DFT results

trigonal CaMg7O8 (No. 156); r²SCAN; formation energy per atom -2.9 eV atom⁻¹
ordered Hf0.5Zr0.5O2 (No. 65); BEEF-vdW; formation energy per atom -3.5 eV atom⁻¹
monoclinic Sr6ZnGa3 (No. 11); r²SCAN; formation energy per atom -0.3 eV atom⁻¹
tetragonal ZrWO4 (No. 141); r²SCAN+U; formation energy per atom -2.9 eV atom⁻¹
tetragonal YIn2Sn (No. 123); r²SCAN+rVV10; formation energy per atom -0.5 eV atom⁻¹
tetragonal TbPS4 (No. 142); r²SCAN; formation energy per atom -1.2 eV atom⁻¹
orthorhombic Ca3NiSn4 (No. 59); r²SCAN; formation energy per atom -0.5 eV atom⁻¹
H6B8O15 (Pc); r²SCAN+rVV10; formation energy per atom -2.1 eV atom⁻¹
WSn2S4Se2 (P-1), P-1 order; HSE (remark: doubtful: it includes the strain energy of another functional's geometry); formation energy per atom -0.4 eV atom⁻¹
orthorhombic TiNbNi2Al4 (No. 25); PET-OMat-S (machine-learned potential); formation energy per atom -0.4 eV atom⁻¹
tetragonal SiTe2 (No. 122); r²SCAN; formation energy per atom -0.1 eV atom⁻¹
orthorhombic In3BP3Sb (No. 38); GGA-PBEsol; formation energy per atom 0.0 eV atom⁻¹
B19 TiNi (Pmma); TPSS (remark: doubtful: it relaxed to a cell whose proportions differ from the given one's by over 8%); formation energy per atom -0.4 eV atom⁻¹; vs observed: TiNi (CsCl type, Pm-3m): formation enthalpy = -15.9 kcal/mol (298 K)
trigonal NiRh2Ti3 (No. 164); SCAN (remark: doubtful: it includes the strain energy of another functional's geometry); formation energy per atom -0.7 eV atom⁻¹
rhombohedral ZnTiMoO6 (No. 146); r²SCANh; formation energy per atom -2.3 eV atom⁻¹
orthorhombic MgCdHfO4 (No. 74); MACE-MPA-0 (machine-learned potential); formation energy per atom -2.7 eV atom⁻¹